TaNb3AsP3 (Cm) was studied in DFT-r2SCAN, where its unit cell volume equals 260.9 Å³ and its number of formula units Z equals 2.

PtNi2 (P-3m1) was studied in BEEF-vdW, where its volume of the unit cell (Z = 1) equals 39.10 Å³.

Pd7InSb2As2 (C2/m) was studied in PET-OMAD-S (machine-learned potential), where its unit cell volume equals 455.1 Å³ and its number of formula units Z equals 2.

LiTa3Os4 (P4/mmm) was studied in DFT-r2SCAN, where its cell volume (8 atoms) equals 121.5 Å³.

Within DFT-r2SCAN, TaWAs2 (Pmm2) is found to have a unit cell volume (4 atoms) of 66.93 Å³.

Within DFT-r2SCAN, GaNb4S8 (F-43m) is found to have a unit cell volume (52 atoms) of 1010 Å³ and a volume per atom of 19.42 Å³.

Cu3PS4 (P-43m) was studied in HSEsol, where its unit cell volume (8 atoms) equals 135.4 Å³.

ordered In0.5Al0.5GaAsBi (Pm) was studied in DFT (LDA), where its unit cell volume equals 220.3 Å³, its number of atoms in the cell equals 8 and its volume per atom equals 27.54 Å³.